Computed values

When Ra2CeNbO6 in C2/m, #12 is calculated with r²SCAN+U, the E_hull is 0.0 meV per atom and the density is 7.84 g/cc. We ran r²SCAN+rVV10 on HfGeTe3 in Pnma, #62 and found that its E_hull is 40 meV per atom, its cohesion energy is 4.23 eV atom⁻¹, its density is 6.65 g/cc and its formation energy per atom including spin-orbit coupling is -0.569 eV atom⁻¹. We ran r²SCAN+U on MnSc2UO8 in Cmmm and found that its E_hull is 64 meV per atom and its density is 5.94 g/cc. We ran r²SCAN+U+rVV10 on CsFeBr4 in Pnma, #62 and found that its E_hull is 11 meV per atom and its density is 3.84 g/cc. When ordered AgTe0.5S0.5 in P21, #4 is calculated with DFT-r2SCAN, the E_hull is 69 meV per atom, the cohesion energy is 2.77 eV atom⁻¹, the density is 6.35 g/cc and the formation energy per atom including spin-orbit coupling is -0.023 eV atom⁻¹. We ran r²SCAN+rVV10 on Cs2PbGeBr6 in Fm-3m, #225 and found that its E_hull is 22 meV per atom, its cohesion energy is 3.10 eV atom⁻¹, its density is 4.64 g/cc and its formation energy per atom including spin-orbit coupling is -1.315 eV atom⁻¹. We ran r²SCAN+U on LiFeSe4O10 in Pnc2 and found that its E_hull is 3 meV per atom and its density is 4.24 g/cc. When CsSbTeO6 in P312, #149 is calculated with DFT-r2SCAN, the E_hull is 34 meV per atom, the cohesion energy is 4.00 eV atom⁻¹, the density is 4.84 g/cc and the formation energy per atom including spin-orbit coupling is -1.482 eV atom⁻¹. When RbTbIn2I6 in R3, #146 is calculated with r²SCAN+rVV10 (remark: 4f levels left out), the E_hull is 63 meV per atom and the density is 4.47 g/cc. We ran r²SCAN+rVV10 on Rb3Ta2AsS11 in Cc, #9 and found that its E_hull is 0.0 meV per atom, its cohesion energy is 4.30 eV atom⁻¹, its density is 3.96 g/cc and its formation energy per atom including spin-orbit coupling is -0.997 eV atom⁻¹. When BaCu2(TeO3)2Cl2 in P21, #4 is calculated with DFT-r2SCAN, the E_hull is 0.0 meV per atom, the cohesion energy is 4.03 eV atom⁻¹, the density is 4.98 g/cc and the formation energy per atom including spin-orbit coupling is -1.410 eV atom⁻¹. When TlSrIn2Br5 in Cmc21, #36 is calculated with r²SCAN+rVV10, the E_hull is 96 meV per atom, the cohesion energy is 3.15 eV atom⁻¹, the density is 4.56 g/cc and the formation energy per atom including spin-orbit coupling is -1.238 eV atom⁻¹. We ran r²SCAN+rVV10 on C18H22CuN4O8S2 in P-1, #2 and found that its E_hull is 191 meV per atom, its cohesion energy is 4.77 eV atom⁻¹ and its density is 1.88 g/cc. We ran r²SCAN+U on Fr2NaPuI6 in Fm-3m, #225 and found that its E_hull is 0.0 meV per atom and its density is 5.10 g/cc. We ran DFT-r2SCAN on InPF6 in R-3m, #166 and found that its E_hull is 34 meV per atom, its cohesion energy is 4.01 eV atom⁻¹ and its density is 3.59 g/cc. We ran r²SCAN+rVV10 on LiTlBr4 in I-4, #82 and found that its E_hull is 25 meV per atom, its cohesion energy is 2.59 eV atom⁻¹, its density is 4.69 g/cc and its formation energy per atom including spin-orbit coupling is -0.931 eV atom⁻¹.